Ca10(PO4)6Se (P-3), hole carriers by HSE06 with spin–orbit coupling (remark: The holes are so heavy that they may hop rather than move in bands, which the calculation assumes) => absolute Seebeck coefficient S(T = 600 K) at doping level N = 1e+18 cm⁻³ 714 μV K⁻¹, absolute Seebeck coefficient S(T = 600 K) at doping level N = 1e+19 cm⁻³ 516 μV K⁻¹, absolute Seebeck coefficient S(T = 600 K) at doping level N = 1e+20 cm⁻³ 316 μV K⁻¹, absolute Seebeck coefficient S(T = 600 K) at doping level N = 1e+21 cm⁻³ 105 μV K⁻¹
barium hafnium vanadium oxide BaHfV2O8 (P-3m1), conduction electrons by r2SCAN with spin–orbit coupling => absolute Seebeck coefficient S(T = 600 K) at doping level N = 1e+18 cm⁻³ -681 μV K⁻¹, absolute Seebeck coefficient S(T = 600 K) at doping level N = 1e+19 cm⁻³ -484 μV K⁻¹, absolute Seebeck coefficient S(T = 600 K) at doping level N = 1e+20 cm⁻³ -292 μV K⁻¹, absolute Seebeck coefficient S(T = 600 K) at doping level N = 1e+21 cm⁻³ -131 μV K⁻¹
ordered Ba0.2Sr0.8O (C2/m), conduction electrons by HSE06 with spin–orbit coupling => absolute Seebeck coefficient S(T = 600 K) at doping level N = 1e+18 cm⁻³ -601 μV K⁻¹, absolute Seebeck coefficient S(T = 600 K) at doping level N = 1e+19 cm⁻³ -404 μV K⁻¹, absolute Seebeck coefficient S(T = 600 K) at doping level N = 1e+20 cm⁻³ -216 μV K⁻¹, absolute Seebeck coefficient S(T = 600 K) at doping level N = 1e+21 cm⁻³ -72 μV K⁻¹
YIn(PO4)2 (I-4m2), holes by HSE06 with spin–orbit coupling => absolute Seebeck coefficient S(T = 600 K) at doping level N = 1e+18 cm⁻³ 795 μV K⁻¹, absolute Seebeck coefficient S(T = 600 K) at doping level N = 1e+19 cm⁻³ 597 μV K⁻¹, absolute Seebeck coefficient S(T = 600 K) at doping level N = 1e+20 cm⁻³ 400 μV K⁻¹, absolute Seebeck coefficient S(T = 600 K) at doping level N = 1e+21 cm⁻³ 218 μV K⁻¹